DFT results

hybrid DFT (HSE06) gives CuGaSeS (I212121, #24) a maximum directional lattice thermal conductivity κ_lat at room temperature (BTE with HSE06 force constants) of 6.81 W m-1 K-1.

hybrid DFT (HSE06) gives beta-lanthanum scandium borate a maximum directional lattice thermal conductivity κ_lat at room temperature (BTE with HSE06 force constants) of 3.41 W m-1 K-1 and a HSE06 isotope effect P = κ_pure/κ_nat − 1 on the lattice thermal conductivity at room temperature of 1.48 %.

hybrid DFT (HSE06) gives ScIn(PO4)2 (I-4m2, #119) (temperature: 300) a maximum directional lattice thermal conductivity κ_lat at room temperature (BTE with HSE06 force constants) of 9.03 W m-1 K-1, an average lattice thermal conductivity without isotope scattering at room temperature from the Boltzmann transport equation using HSE06 of 7.77 W m-1 K-1, a fraction of the scattering of heat-carrying phonons arising from four-phonon (4ph) processes in an HSE06 Boltzmann transport calculation at room temperature of 6.1 %, a thermal-conductivity-weighted median phonon mean free path at room temperature from HSE06 BTE calculations of 22.0 nm, a κ_lat (a axis, 300 K, HSE06 BTE) of 7.11 W m-1 K-1 and a lattice thermal conductivity along the b axis at room temperature from the Boltzmann transport equation with HSE06 of 7.11 W m-1 K-1.

hybrid DFT (HSE06) predicts that ErBiO3 (Pnma) (temperature: 300) has a maximum directional lattice thermal conductivity κ_lat at room temperature (BTE with HSE06 force constants) of 5.27 W m-1 K-1, an average lattice thermal conductivity without isotope scattering at room temperature from the Boltzmann transport equation using HSE06 of 4.91 W m-1 K-1, a fraction of the scattering of heat-carrying phonons arising from four-phonon (4ph) processes in an HSE06 Boltzmann transport calculation at room temperature of 9.1 %, a thermal-conductivity-weighted median phonon mean free path at room temperature from HSE06 BTE calculations of 21.6 nm, a κ_lat (a axis, 300 K, HSE06 BTE) of 4.74 W m-1 K-1 and a lattice thermal conductivity along the b axis at room temperature from the Boltzmann transport equation with HSE06 of 4.62 W m-1 K-1.